DFT results

At the PBEsol level, ordered Ba<sub>0.5</sub>Ca<sub>0.5</sub>Pb<sub>2</sub> [Pnma] shows a cell volume (24 atoms) of 777.0 Å³ and a volume per atom of 32.37 Å³.

At the HSE06 level, Mg<sub>4</sub>Zr<sub>4</sub>CuPd<sub>7</sub> [Cm] shows a cell volume of 567.3 Å³, a number of atoms in the cell of 32 and a volume per atom of 17.73 Å³.

According to r²SCAN+rVV10, Cs<sub>2</sub>BaIn<sub>4</sub>B<sub>4</sub>N<sub>4</sub> [P-6m2] has a cell volume (Z = 1) of 360.9 Å³.

According to PBEsol, LaCo<sub>2</sub>C<sub>2</sub> [I4/mmm] has a cell volume (10 atoms) of 118.8 Å³.